HSE06 + spin-orbit coupling run on Tc2P3 [#12], conduction electrons finished: thermopower at 300 K for a doping level of 1e+18 cm⁻³ = 2 μV/K, thermopower at 300 K for a doping level of 1e+19 cm⁻³ = 2 μV/K, thermopower at 300 K for a doping level of 1e+20 cm⁻³ = 2 μV/K, thermopower at 300 K for a doping level of 1e+21 cm⁻³ = 3 μV/K
HSE06 + spin-orbit coupling run on CuNaSe [#129], hole carriers finished: thermopower at 300 K for a doping level of 1e+18 cm⁻³ = 486 μV/K, thermopower at 300 K for a doping level of 1e+19 cm⁻³ = 299 μV/K, thermopower at 300 K for a doping level of 1e+20 cm⁻³ = 163 μV/K, thermopower at 300 K for a doping level of 1e+21 cm⁻³ = 66 μV/K
HSE06 + spin-orbit coupling run on Ga2SiSe [#122], hole carriers finished: thermopower at 300 K for a doping level of 1e+18 cm⁻³ = 510 μV/K, thermopower at 300 K for a doping level of 1e+19 cm⁻³ = 322 μV/K, thermopower at 300 K for a doping level of 1e+20 cm⁻³ = 165 μV/K, thermopower at 300 K for a doping level of 1e+21 cm⁻³ = 57 μV/K
HSE06 + spin-orbit coupling run on CuCaTeF [#129], hole carriers finished: thermopower at 300 K for a doping level of 1e+18 cm⁻³ = 487 μV/K, thermopower at 300 K for a doping level of 1e+19 cm⁻³ = 290 μV/K, thermopower at 300 K for a doping level of 1e+20 cm⁻³ = 111 μV/K, thermopower at 300 K for a doping level of 1e+21 cm⁻³ = 59 μV/K
HSE06 + spin-orbit coupling run on Ga2SrS4 [#66], hole carriers finished: thermopower at 300 K for a doping level of 1e+18 cm⁻³ = 625 μV/K, thermopower at 300 K for a doping level of 1e+19 cm⁻³ = 427 μV/K, thermopower at 300 K for a doping level of 1e+20 cm⁻³ = 235 μV/K, thermopower at 300 K for a doping level of 1e+21 cm⁻³ = 70 μV/K
r2SCAN + spin-orbit coupling run on AsS2 [#5], hole carriers finished: thermopower at 300 K for a doping level of 1e+18 cm⁻³ = 553 μV/K, thermopower at 300 K for a doping level of 1e+19 cm⁻³ = 356 μV/K, thermopower at 300 K for a doping level of 1e+20 cm⁻³ = 176 μV/K, thermopower at 300 K for a doping level of 1e+21 cm⁻³ = 58 μV/K
r2SCAN + spin-orbit coupling run on V3LaO9 [#20], hole carriers finished: thermopower at 300 K for a doping level of 1e+18 cm⁻³ = 714 μV/K, thermopower at 300 K for a doping level of 1e+19 cm⁻³ = 516 μV/K, thermopower at 300 K for a doping level of 1e+20 cm⁻³ = 318 μV/K, thermopower at 300 K for a doping level of 1e+21 cm⁻³ = 127 μV/K
r2SCAN + spin-orbit coupling run on Cs2PSe5 [#2], conduction electrons finished: thermopower at 300 K for a doping level of 1e+18 cm⁻³ = -569 μV/K, thermopower at 300 K for a doping level of 1e+19 cm⁻³ = -372 μV/K, thermopower at 300 K for a doping level of 1e+20 cm⁻³ = -185 μV/K, thermopower at 300 K for a doping level of 1e+21 cm⁻³ = -36 μV/K